Crystal  Space group  Functional  CIELAB lightness L*  Redness (a*)  b*  CIE 1976 a,b chroma
hexagonal RuScSi  P-62m  r2SCAN meta-GGA  76  6  1  6